Simulation summary

[DFT (PBEsol)] L21 ZrCu2In: volume of the conventional unit cell (16 atoms) = 255.2 Å³
[r²SCAN+U] La2CoAlO6 in R-3: unit-cell volume (hexagonal axes, Z = 3) = 327.9 Å³